Simulation summary

r2SCAN gives monoclinic Au6NbTi (space group C2/m) a volume of the conventional unit cell of 275.5 Å³ and a number of atoms in the cell of 16.
r2SCAN gives hexagonal Al3Pa2Pt (space group P6_3/mmc) a cell volume of 226.7 Å³ and a number of formula units Z of 2.
r2SCAN+U+rVV10 gives triclinic FeO6RhS (space group P1) a unit cell volume of 390.2 Å³ and a number of atoms in the cell of 36.
r2SCAN predicts that monoclinic MgSe3Sn2 (space group C2/c) has a cell volume V (24 atoms) of 609.4 Å³.
LDA predicts that tetragonal Ge4MnSe2Te3 (space group I4mm) has a conventional cell volume of 464.3 Å³ and a number of formula units Z of 2.
LDA gives monoclinic Cl3Y (space group C2/m) a volume of the conventional unit cell of 448.6 Å³ and a number of atoms in the cell of 16.
r2SCANh gives Sc3CrO6 (space group R-3) a unit-cell volume (hexagonal axes) of 676.8 Å³ and a number of formula units Z of 6.
MACE-MPA-0+D3(BJ) (machine-learned potential) gives tetragonal GeN4SiSr2 (space group I-4) a conventional cell volume of 216.0 Å³, a number of formula units Z of 2 and a volume per atom of 13.50 Å³.
PBEsol predicts that monoclinic CoFeNi6Pt6 (space group Cm) has a volume of the conventional unit cell of 358.5 Å³ and a number of atoms in the cell of 28.
r2SCAN+rVV10+SOC predicts that orthorhombic NTi2Zr (space group Cmmm) has a cell volume (Z = 2) of 120.2 Å³.
HSE06 gives orthorhombic AsBGa2N2 (space group Imm2) a cell volume V (12 atoms) of 145.4 Å³.
r2SCAN+rVV10 predicts that triclinic AlInO5Sn (space group P-1) has a unit cell volume (Z = 4) of 390.1 Å³ and a volume per atom of 12.19 Å³.